Computed values

| compound | symmetry | theory | remark | result |
|---|---|---|---|---|
| LuAlSi<sub>2</sub> | P-3m1, trigonal | DFT (r2SCAN) | - | cell volume (8 atoms) 149.4 Å³ |
| Mn<sub>4</sub>OF<sub>8</sub> | Cc, monoclinic | r2SCAN+U | - | conventional cell volume (52 atoms) 711.4 Å³ |
| HfTa<sub>2</sub>C<sub>2</sub> | Immm, orthorhombic | DFT (PBEsol) | - | cell volume V 134.5 Å³; number of atoms in the cell 10; volume per atom 13.45 Å³ |
| PtCuAl<sub>2</sub> | P4/mmm, tetragonal | DFT (r2SCAN) | - | cell volume V 55.08 Å³; number of formula units Z 1; volume per atom 13.77 Å³ |
| cubic Rb<sub>2</sub>GeF<sub>6</sub> | Fm-3m, cubic | DFT (PBEsol) | - | unit cell volume (36 atoms) 617.7 Å³ |
| TaCoAl | Imma, orthorhombic | MACE-MPA-0 (machine-learned potential) | - | unit-cell volume (Z = 4) 167.7 Å³ |
| Lu2OsCl2 | R-3m | r2SCAN+rVV10 | - | volume of the conventional unit cell (hexagonal axes, 15 atoms) 329.2 Å³ |
| C7H10O6 | P21 | r2SCAN+rVV10 | - | unit cell volume 375.8 Å³; number of formula units Z 2 |
| ScAu<sub>2</sub>FeO<sub>4</sub> | P-3m1, trigonal | DFT (PBE) | not the ground state | conventional cell volume (8 atoms) 108.0 Å³ |
| NbWSe<sub>5</sub> | P2<sub>1</sub>/m, monoclinic | GFN1-xTB (tight binding) | - | unit cell volume (14 atoms) 258.2 Å³ |
| Sr<sub>2</sub>SeH<sub>2</sub> | C2/m, monoclinic | DFT (PBEsol) | doubtful: it relaxed to a cell whose proportions differ from the given one's by over 8% | cell volume V 195.1 Å³; number of atoms in the cell 10 |
| InGaTe2 | I4/mcm | Hartree-Fock+SOC | - | volume of the unit cell 615.1 Å³; number of formula units Z 4; volume per atom 38.44 Å³ |
| WRu<sub>3</sub>N<sub>4</sub> | P3m1, trigonal | MS0 | - | cell volume V (Z = 1) 88.51 Å³ |
| Hf<sub>3</sub>Ge<sub>3</sub>N<sub>8</sub> | R-3m, rhombohedral | DFT (PBE) | - | cell volume (hexagonal axes) 502.8 Å³; number of formula units Z 3 |
| MgCd<sub>3</sub>S<sub>4</sub> | P-43m, cubic | DFT (PBEsol) | - | unit cell volume 193.9 Å³; number of formula units Z 1 |
| SnGe7 | P3m1 | DFT (PBEsol) | - | conventional cell volume 194.0 Å³; number of atoms in the cell 8 |
| Ba<sub>2</sub>SrNiO<sub>4</sub> | C2/c, monoclinic | r2SCAN+rVV10 | - | unit-cell volume 549.8 Å³; number of formula units Z 4 |
| RuPt<sub>4</sub>NiGe<sub>4</sub> | Amm2, orthorhombic | DFT (PBEsol) | - | cell volume V (Z = 2) 304.2 Å³ |
| Cu<sub>2</sub>Ni<sub>2</sub>AgAuIn<sub>4</sub> | Cm, monoclinic | DFT (r2SCAN) | - | conventional cell volume (Z = 2) 348.1 Å³ |
| RuTeSe | P2<sub>1</sub>3, cubic | r2SCAN+rVV10 | - | unit cell volume 237.4 Å³; number of formula units Z 4 |
| ScPdCuZn | F-43m, cubic | DFT (r2SCAN) | - | unit cell volume 243.3 Å³; number of formula units Z 4 |
| delafossite LuAgO<sub>2</sub> | - | DFT (r2SCAN) | - | volume of the conventional unit cell (hexagonal axes) 187.2 Å³; number of formula units Z 3 |
| Pb<sub>4</sub>SnS<sub>5</sub> | C2/m, monoclinic | DFT (PBEsol) | - | unit cell volume 505.4 Å³; number of atoms in the cell 20; volume per atom 25.27 Å³ |
| IrPt<sub>2</sub>NiSi<sub>2</sub> | R-3m, rhombohedral | PET-OMat-S (machine-learned potential) | - | unit-cell volume (hexagonal axes, Z = 3) 274.7 Å³; volume per atom 15.26 Å³ |